Task: estimate the DFT-r2SCAN result for a neutral Ni vacancy in NiPdAs (#189) (nickel chemical potential at its upper limit).
Answer: energy of formation 0.39 eV